First-principles data

Co₂BaO₄ (Cmc2₁, no. 36) was studied in HSE06, where its energy of formation equals -1.79 eV/atom. Sn₂NiLa₄ (P2₁/m, no. 11) was studied in r2SCAN, where its energy of formation equals -0.64 eV/atom. Within r2SCAN+U, TaRhMnO₆ (P4₂nm, no. 102) is found to have an energy of formation of -2.14 eV/atom. Be2Cd3SSe4 (Imm2) was studied in r2SCAN, where its energy of formation equals -0.79 eV/atom. Within r2SCAN, GaLi₅Ge₂O₈ (P2₁, no. 4) is found to have an energy of formation of -2.14 eV/atom. Within r2SCAN, BiPd₆Sc (P4/mmm, no. 123) is found to have an energy of formation of -0.56 eV/atom. Within PBEsol+D3(BJ), AgNaSe (Cmme, no. 67) (remark: doubtful: it includes the strain energy of another functional's geometry) is found to have an energy of formation of -0.44 eV/atom. Pt₃RhMo₄ (Amm2, no. 38) was studied in r2SCAN+SOC, where its energy of formation equals -0.32 eV/atom. Within r2SCAN+U, CuAgTl₂F₈ (P1̄, no. 2) is found to have an energy of formation of -1.79 eV/atom. La5CoGe2 (Pbam) was studied in r2SCAN, where its energy of formation equals -0.60 eV/atom. BiCeOS₂ (R3̄m, no. 166) was studied in r2SCAN+rVV10, where its energy of formation equals -1.90 eV/atom. HgCd₄SeTe₄ (I4̄m2, no. 119) was studied in vdW-DF, where its energy of formation equals -0.41 eV/atom. Hg₂AgCs₃F₉ (P3̄m1, no. 164) was studied in r2SCAN, where its energy of formation equals -2.15 eV/atom. Hf2Ru6C (Fm-3m) was studied in r2SCAN, where its energy of formation equals -0.37 eV/atom. Zn₃MgSe₄ (Cm, no. 8) was studied in r2SCAN, where its energy of formation equals -0.99 eV/atom. Within MS0, In3GaSe2S2 (Pm) (remark: doubtful: it includes the strain energy of another functional's geometry) is found to have an energy of formation of -0.49 eV/atom.